Crystal, Symmetry, Theory, Result
CdInSbTe, R3m, DFT-HSE06, "conventional cell volume (hexagonal axes, Z = 3) 423.0 Å³"
Ca3NdNi4, Pm, DFT-r2SCAN, conventional cell volume (Z = 1) 174.3 Å³; volume per atom 21.79 Å³
Ni2Te, P6_3/mmc, MACE-MPA-0 (machine-learned potential), conventional cell volume 92.85 Å³; number of formula units Z 2; volume per atom 15.47 Å³
GdAgOSe, P4/nmm, DFT-r2SCAN, conventional cell volume 149.0 Å³; number of formula units Z 2
BaGa4C5, Cmcm, r2SCAN+rVV10, conventional cell volume (40 atoms) 626.0 Å³
CSi2, I4_1/amd, DFT-r2SCAN, conventional cell volume 157.0 Å³; number of atoms in the cell 12
MgNi6In5, C2/m, DFT-PBEsol, conventional cell volume (Z = 2) 352.8 Å³
delta-tantalum(III) nitride, Fm-3m, optB88-vdW, conventional cell volume (Z = 4) 86.24 Å³
MnPtNi4, C2/m, MACE-MPA-0 (machine-learned potential), conventional cell volume (12 atoms) 145.9 Å³; volume per atom 12.16 Å³
Na2ScSbS4, P2/m, SG4, conventional cell volume (8 atoms) 167.7 Å³; volume per atom 20.96 Å³
Mg2Ni, I4/mcm, DFT-r2SCAN, conventional cell volume 201.6 Å³; number of atoms in the cell 12
cadmium(II) selenide (CdSe), P3_221, PET-MAD-S 1.6 (machine-learned potential), conventional cell volume (6 atoms) 153.2 Å³; volume per atom 25.54 Å³
bcc Fe, Im-3m, optB88-vdW, conventional cell volume (2 atoms) 22.45 Å³
TiPtNi2Si4, Pm, DFT-r2SCAN, conventional cell volume 110.0 Å³; number of formula units Z 1
ZnAlCrS4, Imma, DFT-r2SCAN, conventional cell volume 500.9 Å³; number of formula units Z 4
Pr6Fe13Zn, I4/mcm, DFT-r2SCAN, conventional cell volume (80 atoms) 1533 Å³
Zr5Ir3Si, P6_3/mcm, DFT-r2SCAN, conventional cell volume (18 atoms) 336.6 Å³; volume per atom 18.70 Å³
Sc4PdAu2Zn, R-3m, DFT-r2SCAN, "conventional cell volume (hexagonal axes, Z = 3) 451.2 Å³"
BaFI, F-43m, PET-MAD-S 1.6 (machine-learned potential), conventional cell volume (12 atoms) 436.3 Å³
Al2Ga2Se3Te3, P2/m, r2SCAN+D3(BJ), conventional cell volume (10 atoms) 248.2 Å³; volume per atom 24.82 Å³
Be2PF, R-3m, DFT-r2SCAN, "conventional cell volume (hexagonal axes, 12 atoms) 155.5 Å³"
stannous telluride (SnTe), P6_3mc, r2SCAN+rVV10, conventional cell volume 262.2 Å³; number of formula units Z 4
LaScInN3, Imm2, DFT-PBEsol, conventional cell volume (12 atoms) 173.2 Å³
Ba7Sr5W4N16, P2_1, DFT-r2SCAN, conventional cell volume 1286 Å³; number of formula units Z 2; volume per atom 20.10 Å³